DFT results

At the EAM (force field) level, CuAl2-type NiTa₂ shows a cell volume V of 185.2 Å³, a number of atoms in the cell of 12 and a volume per atom of 15.43 Å³.

At the r²SCAN+rVV10 level, monoclinic Cl₆CsCuZn₂ (C2/c) shows a cell volume V (Z = 4) of 1164 Å³.

According to SCAN, tetragonal AgAlGaNi (P4mm) has a cell volume V (Z = 1) of 55.27 Å³.

At the DFT-r2SCAN level, NaCuFe2O4 (P21) shows a cell volume V (16 atoms) of 225.1 Å³ and a volume per atom of 14.07 Å³.

At the DFT-r2SCAN level, hexagonal GeMoTc₆ (P6̄m2) shows a cell volume V (8 atoms) of 114.9 Å³ and a volume per atom of 14.36 Å³.

At the DFT-PBEsol level, tetragonal B₂C₂Lu (P4/mbm) shows a cell volume V (10 atoms) of 94.77 Å³.

According to DFT-HSE06, tetragonal GeSi₂Sn₃ (I4̄m2) has a cell volume V (Z = 2) of 331.1 Å³ and a volume per atom of 27.59 Å³.

At the DFT (LDA) level, rhombohedral GaInO₃ (R3c) shows a cell volume V (hexagonal axes, Z = 6) of 325.7 Å³ and a volume per atom of 10.86 Å³.

At the DFT-PBE level, orthorhombic BaMgO₇Se₂ (Ama2) shows a cell volume V of 601.0 Å³ and a number of formula units Z of 4.

According to r²SCAN+D3(BJ), cubic CuLiS (F4̄3m) has a cell volume V of 164.6 Å³ and a number of formula units Z of 4.

At the DFT-r2SCAN level, half-Heusler ErAuSn (F-43m) shows a cell volume V (12 atoms) of 292.4 Å³ and a volume per atom of 24.37 Å³.

At the rVV10 level, rock-salt zinc oxide shows a cell volume V (Z = 4) of 82.33 Å³.

At the DFT-r2SCAN level, monoclinic InNb₂Ta₂ (C2/m) shows a cell volume V of 187.5 Å³ and a number of formula units Z of 2.

At the PET-OMat-S (machine-learned potential) level, orthorhombic Ca₂Cu₂Mg (Immm) shows a cell volume V (Z = 2) of 230.5 Å³ and a volume per atom of 23.05 Å³.

At the DFT-r2SCAN level, CaPd3O4 (Pm-3n) shows a cell volume V (16 atoms) of 191.2 Å³.

According to r²SCAN+U, rutile NiF2 (P42/mnm) has a cell volume V of 66.78 Å³ and a number of formula units Z of 2.